According to r2SCAN+rVV10, Sc₂ZrTe₄ (space group No. 12) has a modulus of rigidity of 33 GPa and an E-modulus of 83 GPa.
At the DFT-r2SCAN level, Cu₃CrTe₄ (space group No. 215) shows a modulus of rigidity of 16 GPa and an E-modulus of 41 GPa.
At the DFT-r2SCAN level, ScMgZn₁₀ (space group No. 47) shows a modulus of rigidity of 49.3 GPa, an E-modulus of 124 GPa, a Poisson's ratio ν of 0.26, a calculated density of 6.36 g/cm³, a bulk modulus of 87.0 GPa and a universal anisotropy factor A_U of 0.25.
According to r2SCAN+rVV10, InTa₃Se₆ (space group No. 193) has a modulus of rigidity of 26.3 GPa, an E-modulus of 62.1 GPa, a Poisson's ratio ν of 0.18, a calculated density of 7.56 g/cm³, a bulk modulus of 20.8 GPa and a universal anisotropy factor A_U of 4.3.
At the DFT-r2SCAN level, Sr2IrO4 (space group I4/mmm) shows a modulus of rigidity of 68 GPa and an E-modulus of 178 GPa.
According to DFT-r2SCAN, Cu₃Ag (space group No. 123) has a modulus of rigidity of 44.2 GPa, an E-modulus of 120 GPa, a Poisson's ratio ν of 0.36, a calculated density of 9.57 g/cm³, a bulk modulus of 141 GPa and a universal anisotropy factor A_U of 2.2.
At the DFT-r2SCAN level, Ba₂Mg₅Zn₄ (space group No. 12) shows a modulus of rigidity of 12.1 GPa, an E-modulus of 32.0 GPa, a Poisson's ratio ν of 0.33, a calculated density of 3.68 g/cm³ and a bulk modulus of 29.9 GPa.
According to r2SCAN+rVV10, ordered SnTe₀.₈₇₅S₀.₁₂₅ (space group No. 160) has a modulus of rigidity of 24 GPa and an E-modulus of 59 GPa.
At the DFT-r2SCAN level, YNb2Mn9 (space group C2/m) shows a modulus of rigidity of 76.4 GPa, an E-modulus of 175 GPa, a Poisson's ratio ν of 0.15, a calculated density of 6.76 g/cm³, a bulk modulus of 82.1 GPa and a universal anisotropy factor A_U of 0.11.
At the r2SCAN+U level, Pt₂TiO₆ (space group No. 162) shows a modulus of rigidity of 114 GPa and an E-modulus of 294 GPa.
According to DFT-r2SCAN, Y₁₂ScC₇ (space group No. 148) has a modulus of rigidity of 49.8 GPa, an E-modulus of 122 GPa, a Poisson's ratio ν of 0.23, a calculated density of 4.58 g/cm³, a bulk modulus of 74.0 GPa and a universal anisotropy factor A_U of 0.07.
According to DFT-r2SCAN, YAuOSe (space group Cmme) has a modulus of rigidity of 39.3 GPa, an E-modulus of 103 GPa, a Poisson's ratio ν of 0.31, a calculated density of 8.41 g/cm³, a bulk modulus of 89.2 GPa and a universal anisotropy factor A_U of 0.89.
According to r2SCAN+U, SrCo(SO₄)₂ (space group No. 148) has a modulus of rigidity of 39.7 GPa, an E-modulus of 99.6 GPa, a Poisson's ratio ν of 0.25, a calculated density of 3.99 g/cm³, a bulk modulus of 65.8 GPa and a universal anisotropy factor A_U of 0.43.
According to r2SCAN+rVV10, SrTe₂ (space group No. 62) has a modulus of rigidity of 25.1 GPa, an E-modulus of 62.3 GPa, a Poisson's ratio ν of 0.24, a calculated density of 5.76 g/cm³, a bulk modulus of 40.0 GPa and a universal anisotropy factor A_U of 0.39.
At the DFT-r2SCAN level, Ni₃Sn₇ (space group No. 229) shows a modulus of rigidity of 17 GPa and an E-modulus of 47 GPa.
According to r2SCAN+rVV10, C40H26Br2 (space group C2) has a modulus of rigidity of 4.2 GPa, an E-modulus of 11.0 GPa, a Poisson's ratio ν of 0.33, a calculated density of 1.55 g/cm³, a bulk modulus of 10.4 GPa and a universal anisotropy factor A_U of 1.3.